[GGA-PBEsol] MoSi (P2₁3, cubic): unit cell volume = 113.2 Å³, number of atoms in the cell = 8
[rigid-ion Morse (force field)] Ca2CoO3 (P-3m1): unit cell volume = 73.60 Å³, number of atoms in the cell = 6
[PBE+D4] CsCl-type MgAg: unit cell volume = 36.41 Å³, number of formula units Z = 1
[GGA-PBE] Cu₅Al₂B₃S₁₀ (C2, monoclinic): unit cell volume = 640.8 Å³, number of formula units Z = 2, volume per atom = 16.02 Å³
[r2SCAN meta-GGA] HfZrO₄ (Cmmm, orthorhombic): unit cell volume (12 atoms) = 151.7 Å³
[PET-OMAD-S+D3(BJ) (machine-learned potential)] Sc₅AlN₆ (C2/m, monoclinic): unit cell volume (Z = 2) = 250.3 Å³
[PET-OMat-S+D3(BJ) (machine-learned potential)] ScSb3Se6 (R3m): unit cell volume (hexagonal axes, 30 atoms) = 775.6 Å³
[SCAN] Li₂PdIn (F-43m, cubic): unit cell volume (Z = 4) = 252.3 Å³
[r2SCAN meta-GGA] Ti₂ZrN₃ (I4/mmm, tetragonal): unit cell volume (12 atoms) = 126.3 Å³
[GGA-PBEsol] GaAlNAs (P3m1, trigonal): unit cell volume = 132.5 Å³, number of formula units Z = 2, volume per atom = 16.56 Å³
[GGA-PBEsol] CsCuC₂ (P4/mmm, tetragonal): unit cell volume (Z = 1) = 110.2 Å³
[vdW-DF2] CaO (P63/mmc): unit cell volume = 69.58 Å³, number of atoms in the cell = 4, volume per atom = 17.39 Å³
[PET-OMat-S+D3(BJ) (machine-learned potential)] 3R-WS₂: unit cell volume (hexagonal axes, Z = 3) = 158.5 Å³
[GGA-PBEsol] Na₂TiMoO₆ (R3, rhombohedral): unit cell volume (hexagonal axes) = 337.7 Å³, number of formula units Z = 3, volume per atom = 11.26 Å³
[HSE06 hybrid DFT] Na2Ba3Ca5B6N12 (R-3m): unit cell volume (hexagonal axes) = 1303 Å³, number of atoms in the cell = 84
[r2SCAN meta-GGA] EuPd(IO₃)₄ (P1, triclinic): unit cell volume (Z = 1) = 287.5 Å³, volume per atom = 15.97 Å³
[GGA-PBEsol] ScTeSe (Cmcm): unit cell volume = 306.2 Å³, number of formula units Z = 4
[r2SCAN meta-GGA] CdSr2O3 (Immm): unit cell volume = 188.0 Å³, number of atoms in the cell = 12
[HSE06 hybrid DFT] Mo₂ZrN (Cmmm, orthorhombic): unit cell volume (8 atoms) = 116.0 Å³
[PBE+U] AuVF₆ (P4₂/mcm, tetragonal): unit cell volume (16 atoms) = 227.8 Å³
[r2SCAN+rVV10] In₄TiSe₄S₄ (R3m, rhombohedral): unit cell volume (hexagonal axes) = 919.6 Å³, number of formula units Z = 3
[r2SCAN meta-GGA] LiCu₃Si (Fm-3m, cubic): unit cell volume (Z = 24) = 1498 Å³, volume per atom = 12.48 Å³
[PBE+D3(BJ)] AuGaS₂ (P3m1, trigonal): unit cell volume = 174.9 Å³, number of atoms in the cell = 8
[HSE06 hybrid DFT] NbV2Cr21 (C2/m): unit cell volume (Z = 2) = 552.6 Å³
[MS1] Cs₂MgBr₂Cl₂ (I4/mmm, tetragonal): unit cell volume (Z = 2) = 486.2 Å³
[MACE-MPA-0 (machine-learned potential)] TiWRuAl₂ (I4mm, tetragonal): unit cell volume = 149.7 Å³, number of atoms in the cell = 10
[r2SCAN meta-GGA] SnSiO₄ (P2, monoclinic): unit cell volume = 251.2 Å³, number of formula units Z = 3
[r2SCAN+U] MnAlCrO₄ (Imma, orthorhombic): unit cell volume = 288.4 Å³, number of formula units Z = 4
[PET-OMat-S (machine-learned potential)] ZrRuSb (P31m, trigonal): unit cell volume = 174.2 Å³, number of atoms in the cell = 9
[r2SCAN meta-GGA] InAl₂GaO₆ (R3, rhombohedral): unit cell volume (hexagonal axes) = 289.6 Å³, number of formula units Z = 3
[HSE06+D3] willemite-type Zn₂GeO₄: unit cell volume (hexagonal axes, 126 atoms) = 1659 Å³
[PET-OMat-S (machine-learned potential)] Ni₂SSe (P-4m2, tetragonal): unit cell volume = 69.14 Å³, number of formula units Z = 1, volume per atom = 17.29 Å³